DFT results

Crystal, Space group, Method, Remark, Net moment [μB/formula unit]
CaAg5P, P4/nmm, r²SCAN, -, 0.00
Bi2HgNb5Ta10, "P4/mmm, No. 123", r²SCAN, -, 0.00
N2Sc2Zr, "R-3m, No. 166", r2SCAN+rVV10, -, 0.00
GeRuU, "Pnma, No. 62", r²SCAN, -, 0.00
HfMo2, Fd-3m, revPBE, -, 0.00
AsHfTe, "Immm, No. 71", r2SCAN+D4, -, 0.00
AuCs2S4Ta, "C2, No. 5", r2SCAN+rVV10, -, 0.00
CuSnY, "P3m1, No. 156", r²SCAN, -, 0.00
Cr3FeW2, "Amm2, No. 38", r2SCAN+rVV10, another spin order may be lower, 2.64
Lu3NiOs5, P-3m1, GGA-PBE, -, 0.00
Ba4LaO5, "I4, No. 79", r²SCAN, -, 0.00
Ba2CrO6Ru, "P-6m2, No. 187", r2SCAN+U, -, 0.00
GeRh2V, "I4/mmm, No. 139", r²SCAN, -, 0.00
full-Heusler Fe2TaAl, Fm-3m, r2SCAN+rVV10, -, 0.00
FeGe3Sr, "I4mm, No. 107", r²SCAN, -, 0.00
Au2Si2Tb, "I4/mmm, No. 139", r²SCAN, other calculations of this phase find no net moment, 5.82
six-layer hexagonal BaO3Ru, -, r²SCAN, -, 2.0
Fe3Y, "R-3m, No. 166", r²SCAN, -, 6.47
Li3MgNi4O8, "R-3m, No. 166", r²SCAN, -, 5.00
Cs3Fe4O8, P-4, r2SCAN+U, -, 1.00
As2S3Si3, "P-3m1, No. 164", r2SCAN+rVV10, -, 0.00
La2OSn, "P4/nmm, No. 129", HSE, -, 0.00
Ni7O16Ti, "P-3m1, No. 164", r2SCAN+U+rVV10, -, 0.00
BaGa2SiS6, P1, r2SCANh, -, 0.00
NiTa8C4S8, P-3m1, r²SCAN, -, 0.00
Zr4ReO3(PO4)(P2O7)3, P1, r²SCAN, -, 0.00
Sb2Ti8Zn, "C2/m, No. 12", r²SCAN, -, 0.00
Li3NbO4, "Pmn2_1, No. 31", PBE0, -, 0.00
N2O7Ru, "P2_1/c, No. 14", r2SCAN+rVV10, -, 0.00
LiNi2H2, P-3m1, GGA-PBEsol, -, 0.00
B2C2Ca, "I4/mcm, No. 140", r²SCAN, -, 0.00
Se6VZr2, "R-3, No. 148", rVV10, another spin order may be lower, 1.14